Calculated properties

crystal & symmetry & method & unit cell volume (28 atoms) [Å³] \\
\hline
Zn4Ga3Al5O16 & P2 & HSE06 & 273.3 \\